r2SCAN+rVV10 with HSE06 band edges run on Ge(111) [Fd-3m]/AgAlSe₂(110) [I-42d] heterointerface finished: VBO (Ge − AgAlSe₂) = 1.32 eV, CBO (Ge − AgAlSe₂) = -0.32 eV
DFT-PBEsol run on Sr₃Zn₂Sn₄, (110)-oriented film, about 9 Å thick, orientation given in the ordered crystal's axes, with lead in place of the outermost tin finished: electron work function = 3.20 eV
PET-OMat-S (machine-learned potential) run on Hf₂ZrNbN₄ in P4mm, tetragonal finished: lowest optical phonon frequency at Γ (imaginary shown as negative) = 103.7 cm^-1
r2SCAN shifted to the HSE06 gap run on Ac₂PH₂Br in P-3m1, trigonal finished: calculated absorption onset relative to the band gap = 0.40 eV, photon energy at which the direct absorption coefficient reaches 10 μm⁻¹ = 2.90 eV, direct absorption coefficient at 589 nm = 0.00 per μm, ideal PCE at 0.5 μm absorber thickness (direct transitions only) = 9.5 %
HSE06+SOC run on ordered BaSe₁.₅S₀.₅ in P1, triclinic finished: S (undoped, τ ∝ 1/DOS, 900 K) = -846 μV K⁻¹
DFT (r2SCAN) run on NbFePt₆ in P4/mmm, tetragonal finished: stiffness matrix element C11 = 337 GPa, stiffness matrix element C12 = 221 GPa, stiffness matrix element C13 = 210 GPa, stiffness matrix element C33 = 351 GPa, stiffness matrix element C44 = 133 GPa, stiffness matrix element C66 = 112 GPa
DFT (r2SCAN) run on LiSrAs in Pnma, orthorhombic finished: bandgap pressure coefficient αP = -55.5 meV/GPa, calculated hydrostatic deformation potential of the gap (dE_g/dlnV) = 2.24 eV, calculated slope of the minimum direct gap vs. ln(V/V0) = 2.24 eV, bulk modulus (K) = 40.3 GPa
hybrid DFT (HSE06) run on Na2CoAuH6 in P-3m1 finished: calculated energy band gap = 2.02 eV
DFT (r2SCAN) run on AlLuO₃ in R-3c, rhombohedral finished: conduction-band effective mass = 0.36 mₑ
AM05 run on Y₅Ru₂O₁₂ in C2/m, monoclinic finished: highest spin moment of any atom = 1.627 Bohr magnetons
DFT (r2SCAN) run on CdZnS2 in P-4m2, (210) surface finished: surface energy γ = 0.65 J/m²
DFT (r2SCAN) run on Al₂GeTe in I-42d, tetragonal finished: NLO coefficient d_powder = 60.1 pm/V, largest nonlinear optical coefficient d with fundamental and second harmonic polarised in the same direction = 82.2 pm/V, Miller's ratio = 0.082 pm/V
DFT (r2SCAN) run on LaAgMo2O8 in I-4, -1.5% biaxial strain in the (001) plane finished: lowest optical phonon frequency at Γ (imaginary shown as negative) = 77.72 cm^-1, relative permittivity εr (electronic contribution, averaged over directions) = 4.506, orientationally averaged refractive index in the long-wavelength limit = 2.123, ne − no = -0.033
r2SCAN with HSE06 band edges run on SmBO3 in P-1, Zr on Sm's site, site 2i at 0.44 0.22 0.81 finished: non-4f unpaired-electron count for net charge +1 = 0.00, non-4f unpaired-electron count for net charge 0 = 1, non-4f unpaired-electron count for net charge -1 = 0.00, non-4f unpaired-electron count for net charge -2 = 1, non-4f unpaired-electron count for net charge -3 = 0.00
hybrid DFT (HSE06) run on Cd8S6SeTe in R3m, -2% uniaxial strain along [0001] finished: calculated minimum vertical band gap = 0.646 eV, elastic strain energy = 2.297 meV per atom, σ_uniaxial (tensile > 0) = -1.341 GPa
DFT (r2SCAN) run on SrPt₂AlSn in P2₁/m, monoclinic finished: imaginary part of the interband dielectric function at 3 eV = 7.6, imaginary part of the interband dielectric function at 5 eV = 6.1